Computed values

formula	space group	functional	total magnetic moment [μB/formula unit]
Sr2SnWO6	P2_1	r2SCAN+rVV10	0.00